{"formula": "MgCd4Se5", "sg": "R3m", "xc": "r²SCAN+rVV10 and r²SCAN", "remark": "signs depend on the cell's orientation", "piezoelectric strain coefficient (d15) [pC/N]": 4.8, "piezoelectric strain coefficient (d22) [pC/N]": 4.4, "piezoelectric strain coefficient (d31) [pC/N]": 3.0, "piezoelectric strain coefficient (d33) [pC/N]": -6.0}
{"formula": "monoclinic SrBiO2(NO3)", "sg": "Cm, #8", "xc": "r2SCAN meta-GGA", "remark": "signs depend on the cell's orientation", "piezoelectric strain coefficient (d11) [pC/N]": -1.1, "piezoelectric strain coefficient (d12) [pC/N]": 0.1, "piezoelectric strain coefficient (d13) [pC/N]": 1.5, "piezoelectric strain coefficient (d15) [pC/N]": 2.5, "piezoelectric strain coefficient (d24) [pC/N]": -1.5, "piezoelectric strain coefficient (d26) [pC/N]": -2.3}
{"formula": "monoclinic SrZrSi2O7", "sg": "C2, #5", "xc": "r2SCAN meta-GGA", "remark": "signs depend on the cell's orientation", "piezoelectric strain coefficient (d14) [pC/N]": 3.0, "piezoelectric strain coefficient (d16) [pC/N]": 9.0, "piezoelectric strain coefficient (d21) [pC/N]": 0.7, "piezoelectric strain coefficient (d22) [pC/N]": -0.6, "piezoelectric strain coefficient (d23) [pC/N]": -1.5, "piezoelectric strain coefficient (d25) [pC/N]": 0.9}
{"formula": "monoclinic HgCd2Se3", "sg": "Cc, #9", "xc": "r²SCAN+rVV10 and r²SCAN", "remark": "signs depend on the cell's orientation", "piezoelectric strain coefficient (d31) [pC/N]": 3.6, "piezoelectric strain coefficient (d32) [pC/N]": 3.8, "piezoelectric strain coefficient (d33) [pC/N]": -7.4, "piezoelectric strain coefficient (d35) [pC/N]": -0.2}